DFT results

[DFT (r2SCAN)] MnMoNb2 (space group #51): ρλ figure of merit along the worst transport axis = 52.9 ×10⁻¹⁶ Ω m²
[DFT (r2SCAN)] InAg3La4 (space group #166): ρλ figure of merit along the worst transport axis = 19.8 ×10⁻¹⁶ Ω m²